intermetallic MnNi₂Al₃ [P4/mmm] / TASK / near-Fermi-level density of states (DOS, window half-width ≈ 0.4 eV) 0.403 states/eV per atom / max. atomic spin moment m_s 3.429 Bohr magnetons
magnesium gold gallium selenide (Mg₂AuGaSe₄) [I-42m] / r²SCAN + SOC (remark: The undoped crystal's own electrons and holes change the coefficient by 10 μV/K or more up to 10¹⁸ per cm³ at 900 K, and the second set's often at heavier doping and lower temperature too. Those values hang on the gap, and on giving electrons and holes the same relaxation time. r2SCAN usually makes a gap too narrow. HSE06 gives these bands a gap of 1.85 eV) / Seebeck coefficient S of the undoped material at 900 K -633 μV/K
chromium germanide (Cr₅Ge) [P4/nmm], no spin / r2SCAN / computed bandgap energy 0.00 eV
CsAu5Ga8 [Cmmm], (010) surface / r²SCAN+rVV10 / WF 2.69 eV
In₂S₃ (indium sulfide) [I4₁md] / r²SCAN+rVV10 / average volume of indium atoms by Bader partitioning 19.0 Å³ / average volume of sulfur atoms by Bader partitioning 35.0 Å³
InIBr₄ [C2/c] / r²SCAN+rVV10 / computed smallest valence-to-conduction band separation at the same k-point 2.44 eV / computed E_g^SOC 2.12 eV
Cd₂Mg₂SeS₃ [C2] / PBEsol / volume 24.4 Å3/atom
ZnTeO₄ [Cmmm], temperature: 300 / Boltzmann equation in PET-MAD, on a structure that the potential relaxed and DFT didn't / proportion of lattice thermal conductivity due to interband phonon tunnelling at 300 K (Boltzmann transport, machine-learned interatomic potential) 1.77 % / Γ_4ph/Γ_total of heat-carrying modes (300 K, BTE, ML potential) 14.1 % / κ-weighted median phonon MFP (MLIP, BTE, 300 K) 53.6 nm / lattice contribution to the a-axis thermal conductivity at 300 K (MLFF + BTE) 5.27 W m⁻¹ K⁻¹ / lattice thermal conductivity along the b axis at 300 K from the Boltzmann transport equation with a machine-learning potential 15.55 W m⁻¹ K⁻¹ / phonon thermal conductivity along the c axis at 300 K from the BTE with an ML potential 26.09 W m⁻¹ K⁻¹
intermetallic Y₂AuZn₁₆ [R3m] / r2SCAN / shortest Zn–Zn bond length 2.52 Å / d_NN(Au–Zn) 2.67 Å / d_NN(Y–Zn) 3.05 Å / d_NN(Y–Au) 3.07 Å
BN(0001) [P6₃/mmc]/MoTe₂(0001) [P6₃/mmc], lattice match 2 / r²SCAN+rVV10 / work of separation 0.340 J m-2 / shortest interfacial contact distance 3.65 Å / potential step due to the interface dipole -0.237 eV
YCo3GeB [P6/mmm] / r2SCAN / cobalt electric field gradient (V_zz) -1.07 ×10²¹ V/m² / Co-site field-gradient asymmetry parameter 0.06 / magnitude of e²qQ/h at the Co site 10.9 MHz / highest NQR transition frequency for Co 2.34 MHz / germanium electric field gradient (V_zz) -10.3 ×10²¹ V/m² / Ge-site field-gradient asymmetry parameter 0.00
LaYO₃ (lanthanum yttrium oxide) [P2₁/m], holes / HSE06 + SOC / (PF/τ)_max (300 K) 21 ×10¹⁰ W/(m K² s) / (PF/τ)_max (600 K) 33 ×10¹⁰ W/(m K² s) / (PF/τ)_max (900 K) 38 ×10¹⁰ W/(m K² s)